* YFe4Si2 in Pnnm, orthorhombic, (110) surface plane: RPBE DFT-RPBE adsorption energy E_ads of S -2.04 eV